We ran r²SCAN on ZnLiNa3TeO6 (C2, no. 5) (temperature: 300 K) and found that its κL along a in a single 100 nm grain is 2.9 W m-1 K-1, its phonon thermal conductivity in the b direction inside one 100 nm grain is 2.7 W m-1 K-1 and its κL along c in a single 100 nm grain is 2.5 W m-1 K-1.
We ran r²SCAN on Ga4IrRh3La2 (P-4m2, no. 115) and found that its intensity reflection coefficient at 450 nm is 49 %, its intensity reflection coefficient at 550 nm is 54 %, its intensity reflection coefficient at 633 nm is 54 % and its intensity reflection coefficient at 650 nm is 54 %.
We ran r²SCAN on RuAu2Zn5 (I4/mmm) and found that its intensity reflection coefficient at 450 nm is 50 %, its intensity reflection coefficient at 550 nm is 48 %, its intensity reflection coefficient at 633 nm is 49 % and its intensity reflection coefficient at 650 nm is 50 %.
When CuPtW (I4mm, no. 107) is calculated with PBEsol, the electronic density of states near the Fermi level (within about 0.2 eV) is 0.476 states/eV per atom and the mean magnitude of the group velocity on the Fermi surface is 4.583 10⁵ m/s.
We ran r²SCAN on Pb2YSbO6 (Fm-3m) (on the lattice of Ba2YSbO6) (remark: doubtful) and found that its directional harmonic mean hole mass ⟨1/mh*⟩⁻¹ is 1.715 mₑ.
We ran r²SCAN on Ti3In2Al (P4/mmm) and found that its absolute value of the nuclear quadrupole coupling constant of aluminum is 8.72 MHz and its highest Al NQR frequency is 2.62 MHz.
When CoAl5 (Pmmm) is calculated with LDA, the electronic density of states near the Fermi level (within about 0.2 eV) is 0.451 states/eV per atom.
We ran r²SCAN on Cu2RhMg (F-43m, no. 216) and found that its ε2^inter(0.5 eV) is 41, its ε2^inter(0.75 eV) is 31, its ε2^inter(1 eV) is 30, its ε2^inter(1.25 eV) is 28, its ε2^inter(1.5 eV) is 25 and its ε2^inter(2 eV) is 15.
We ran rVV10 on a neutral Mo vacancy (site 4 of 4) in Mo2S3Te (Pmm2, no. 25) (simulation box of 24 atoms) (remark: doubtful: the moment doesn't fit the electron count, so bands are partly filled on this k-mesh) and found that its net spin magnetisation per cell is 2.247 μ_B and its maximum atom-resolved spin moment is 0.270 μ_B.
When Li3CrV4O8 (C2/m) is calculated with r2SCAN+U, the magnetic moment per atom is 0.2 μB/atom.
We ran r2SCAN+D3(BJ) on Rh2ZnAl (P4/mmm) and found that its electronic density of states near the Fermi level (within about 0.2 eV) is 0.251 states/eV per atom and its mean magnitude of the group velocity on the Fermi surface is 7.941 10⁵ m/s.
We ran r2SCAN+rVV10 with HSE06 band edges on O on N's site in C10H10N2S6Zn (C2/c) (in equilibrium with the phases into which the crystal would decompose) and found that its formation energy at the VBM for charge state +1 is 0.78 eV, its formation energy at the VBM for charge state 0 is 1.93 eV and its formation energy at the VBM for charge state -1 is 4.35 eV.